Computed values

Ba2MgPt (R3m)
functional: r2SCAN+rVV10
hull distance: 72 meV/atom
cohesive energy: 3.59 eV per atom
volumetric mass density: 5.25 g/cm^3
formation energy with SOC: -0.466 eV per atom

Cu4W3MoO16 (P1)
functional: r2SCAN+U
hull distance: 0.0 meV/atom
volumetric mass density: 7.18 g/cm^3

SrGeIrO$_{5}$ (C2/c)
functional: r2SCAN meta-GGA
hull distance: 57 meV/atom
cohesive energy: 5.25 eV per atom
volumetric mass density: 7.01 g/cm^3
formation energy with SOC: -1.892 eV per atom

Sn2Nb2O7 (Fd-3m)
functional: r2SCAN meta-GGA
hull distance: 144 meV/atom
cohesive energy: 5.80 eV per atom
volumetric mass density: 5.94 g/cm^3
formation energy with SOC: -2.221 eV per atom

BiGaAl$_{2}$Se$_{6}$ (C2/c)
functional: r2SCAN+rVV10
hull distance: 60 meV/atom
cohesive energy: 3.65 eV per atom
volumetric mass density: 4.74 g/cm^3
formation energy with SOC: -0.692 eV per atom

NaTl$_{2}$HoI$_{6}$ (R3)
functional: r2SCAN+rVV10
remark: 4f levels left out
hull distance: 27 meV/atom
volumetric mass density: 5.47 g/cm^3
formation energy with SOC: -1.159 eV per atom

CdCrPuO$_{6}$ (P-31c)
functional: r2SCAN meta-GGA
hull distance: 192 meV/atom
cohesive energy: 4.90 eV per atom
volumetric mass density: 7.38 g/cm^3
formation energy with SOC: -2.208 eV per atom

Er$_{3}$CoGaS$_{7}$ (P6$_{3}$)
functional: r2SCAN meta-GGA
remark: 4f levels left out
hull distance: 37 meV/atom
volumetric mass density: 5.92 g/cm^3
net magnetic moment excluding 4f moments: 0.00 μB per formula unit

SrRh$_{2}$O$_{6}$ (P-31m)
functional: r2SCAN meta-GGA
hull distance: 34 meV/atom
cohesive energy: 4.62 eV per atom
volumetric mass density: 5.21 g/cm^3

C$_{8}$H$_{7}$Br$_{3}$N$_{2}$O$_{3}$ (P-1)
functional: r2SCAN+rVV10
hull distance: 272 meV/atom
cohesive energy: 4.65 eV per atom
volumetric mass density: 2.35 g/cm^3

Mn$_{3}$O$_{4}$F$_{2}$ (Cm)
functional: r2SCAN+U
hull distance: 42 meV/atom
volumetric mass density: 4.72 g/cm^3

RbNaAs2O6 (C2/c)
functional: r2SCAN meta-GGA
hull distance: 44 meV/atom
cohesive energy: 4.07 eV per atom
volumetric mass density: 3.61 g/cm^3